Within vdW-DF2, GaZnNiRu (#216) is found to have a cell volume V of 226.8 Å³ and a number of formula units Z of 4.
Within SevenNet-l3i5 (machine-learned potential), Mn$_{2}$Ti$_{7}$ (#12) is found to have a cell volume V of 273.8 Å³ and a number of atoms in the cell of 18.